Simulation summary

| Compound | Space group | System | lab value | Method | Remark | Result |
|---|---|---|---|---|---|---|
| ZnGaON | Pca2₁ | Mg_Ga center, Δμ from equilibrium with the host's decomposition products | - | r2SCAN with HSE06 band edges | further charges may be stable | charge-state 0 formation energy (E_F at the VB maximum) 3.33 eV; charge-state -1 formation energy (E_F at the VB maximum) 4.14 eV |
| Ca2PdAg6 | C2/m | - | - | r²SCAN | - | ΔE_f -0.19 eV per atom |
| C₂₈H₃₄N₄O₂ | P1̄ | - | - | r2SCAN+rVV10 | - | C11 24.8 GPa; C12 7.5 GPa; C13 10.3 GPa; C22 45.8 GPa; C23 18.4 GPa; C33 17.3 GPa |
| NaSrMgGaSe₄ | I4̄ | - | - | r²SCAN | - | rigidity modulus 11.9 GPa; Young's modulus of elasticity 32.3 GPa |
| Bi4CdSe7 | P-3m1 | - | - | r2SCAN+rVV10 | - | density ρ 7.43 g/cm3; energy relative to the most stable decomposition products 3 meV atom⁻¹; cohesive energy E_c 3.02 eV per atom |
| a-PbO-Bi₂O₃-BaO-TeO₂ (molar ratio 55.6:11.1:11.1:22.2) | - | - | - | r2SCAN+rVV10 | a learned potential made the glass | density ρ 7.35 g/cm3 |
| Ge3Te2Se | P3m1 | - | - | r2SCAN with spin–orbit coupling | The undoped crystal's own electrons and holes change the coefficient by 10 μV/K or more up to 10¹⁸ per cm³ at 600 K and up to 10¹⁹ at 900 K, and the second set's often at heavier doping and lower temperature too. Those values, of which some even have their sign reversed, hang on the gap, and on giving electrons and holes the same relaxation time. r2SCAN usually makes a gap too narrow. HSE06 gives these bands a gap of 0.57 eV | intrinsic S at 600 K -120 μV/K; intrinsic S at 900 K -103 μV/K |
| Y₃RuSn₃ | C2/m | - | - | r²SCAN | - | electric field gradient V_zz at Ru 4.99 ×10²¹ V/m²; asymmetry parameter η of the Ru EFG tensor 0.01; magnitude of the Ru quadrupole coupling constant 55.5 MHz; highest pure quadrupole resonance frequency of ruthenium 16.6 MHz |
| Rb₃LaCl₆ | C2/m | (010)-oriented surface, 8.0-Å-thick slab | - | HSE06 | - | computed energy band gap 6.02 eV |
| YMg₁₄Zr | Pm | - | - | r²SCAN | - | orbital-resolved DOS at E_F for Y 4d (eV⁻¹ per Y atom) 1.11; orbital-resolved DOS at E_F for Zr 4d (eV⁻¹ per Zr atom) 1.03 |
| K₃Ag₂F₇ | Ccce | (010)-oriented surface, F termination above K | - | r²SCAN | - | specific surface energy 0.26 J m-2 |
| SbN₂F₅ | Immm | - | - | r2SCAN+rVV10 shifted to the HSE06 gap | - | threshold energy for direct absorption of 1 per micrometer 6.89 eV; computed absorption onset relative to the band gap 0.38 eV; threshold energy for direct absorption of 10 per micrometer 7.56 eV; optical absorption coefficient for vertical transitions at a wavelength of 589 nm 0.00 per μm; limiting efficiency of a 0.5-micrometre-thick solar cell based on the direct absorption spectrum 0.0 % |
| Y₂Pt₄AuSi₃ | P4̄m2 | - | - | r²SCAN | - | ρλ along the worst axis 19.9 ×10⁻¹⁶ Ω m² |
| LaZrIr | Cmcm | - | - | r²SCAN | - | atomic volume 24.4 Å3/atom |
| HfRhSi₂ | Cmcm | - | - | r²SCAN | - | free-carrier plasma energy without interband screening 4.20 eV; lowest principal unscreened plasma frequency 2.88 eV; lowest plasmon frequency 20.08 eV; α_s (opaque sample) 44 %; visible light transmittance of a 10 nm film 27 %; hyperbolic bandwidth 0.00 eV |
| La₃Zn₂Sn | P3̄m1 | - | - | r²SCAN | - | closest La–Zn contact distance 3.11 Å; closest La–Sn contact distance 3.31 Å |
| Hf6Al7 | R-3m | - | - | r²SCAN | - | hyperbolic bandwidth 0.00 eV; average interband ε₂ between 800 and 2500 nm 45 |
| orthorhombic barium cerate | Pnma | - | band gap 3.2 eV (perovskite), density 6.355 g/cm³ (perovskite type, X-ray cell volume) | HSE06 | - | computed direct gap E_g^dir 4.18 eV; density ρ 6.39 g/cm3; energy relative to the most stable decomposition products -39 meV atom⁻¹ |
| triiron silicide | Immm | - | Fe3Si (D0_3 (AlFe3 type), Fm-3m): saturation moment per atom 1.21 μB (6.5 K) | r²SCAN | - | net magnetic moment μ 1.82 Bohr magnetons per atom |
| TiNi₂Ga/InAlP₂(001) | - | - | - | r²SCAN | - | specific interfacial energy 0.22 J m-2 |
| C₈H₉BrN₂O₄ | P1̄ | - | - | r2SCAN+rVV10 | - | N 2p orbital occupancy per atom 2.6; nitrogen 2p band centre (filled states only, valence band top at zero) -7.15 eV; Br 4p orbital occupancy per atom 5.0; bromine 4p band centre (filled states only, valence band top at zero) -2.77 eV |
| Mo₂CuGa₅ | P4̄m2 | - | - | r²SCAN | - | C11 280 GPa; C12 141 GPa; C13 81.6 GPa; C33 278 GPa; C44 96.8 GPa; C66 145 GPa |
| CdInAsS | R3m | F_S center, at the allowed chemical potentials that minimize its formation energy | - | r2SCAN+rVV10 with HSE06 band edges | further charges may be stable | charge-state +1 formation energy (E_F at the VB maximum) 0.33 eV; charge-state -1 formation energy (E_F at the VB maximum) 2.08 eV |
| P213 PtAl(110) on Im-3 IrSb3(110) | - | - | - | r2SCAN+rVV10 | - | shortest nearest-neighbour distance across the interface 2.42 Å |